Calculated properties

defect chalcopyrite zinc gallium selenide by DFT (PBEsol) => lowest Γ-point phonon frequency excluding acoustic modes (imaginary reported as negative) 77.96 cm-1, mean κ$_{lat}$ (T = 300 K) 6.844 W/(m K), lattice thermal conductivity perpendicular to the c axis at 300 K 6.228 W/(m K), phonon thermal conductivity along the c-axis at 300 K 8.076 W/(m K), orientation-averaged phonon thermal conductivity at 300 K for isotopically pure material 7.042 W/(m K)
Fe$_{2}$Pd$_{3}$Ni (C2/m) by PET-OMat-S (machine-learned potential) => lowest Γ-point phonon frequency excluding acoustic modes (imaginary reported as negative) 121.2 cm-1
CaAg3Ga2 (P6/mmm) by DFT (PBEsol) => lowest Γ-point phonon frequency excluding acoustic modes (imaginary reported as negative) 46.45 cm-1
LuTi$_{3}$C$_{3}$ (Cc) by SevenNet-l3i5 (machine-learned potential) => lowest Γ-point phonon frequency excluding acoustic modes (imaginary reported as negative) 82.70 cm-1
Ti$_{4}$Ni$_{4}$In$_{2}$BiSb (I-4) by DFT (r2SCAN) => lowest Γ-point phonon frequency excluding acoustic modes (imaginary reported as negative) 90.18 cm-1
YScZnAg (F-43m) by PET-OMat-S (machine-learned potential) => lowest Γ-point phonon frequency excluding acoustic modes (imaginary reported as negative) 83.67 cm-1
Al$_{4}$SbAsBi$_{2}$ (I-4) by DFT (r2SCAN) => lowest Γ-point phonon frequency excluding acoustic modes (imaginary reported as negative) 58.04 cm-1
SnGe$_{4}$Si (Imm2), under 3 GPa by optB88-vdW => lowest Γ-point phonon frequency excluding acoustic modes (imaginary reported as negative) 56.20 cm-1
CaAu$_{2}$Se$_{2}$ (P-3m1), using the CaAg$_{2}$Se$_{2}$ cell parameters by DFT-LDA => lowest Γ-point phonon frequency excluding acoustic modes (imaginary reported as negative) -49.34 cm-1
Cd$_{3}$ZnSTe$_{3}$ (R3m) by Stillinger-Weber (force field) => lowest Γ-point phonon frequency excluding acoustic modes (imaginary reported as negative) 37.90 cm-1
zirconium disulfide (ZrS$_{2}$) (P6$_{3}$mc), +1% [11-20] uniaxial strain by HSE06+D3 => lowest Γ-point phonon frequency excluding acoustic modes (imaginary reported as negative) 16.33 cm-1
SiGe$_{4}$C (P3m1) by hybrid DFT (HSE06) => lowest Γ-point phonon frequency excluding acoustic modes (imaginary reported as negative) 68.90 cm-1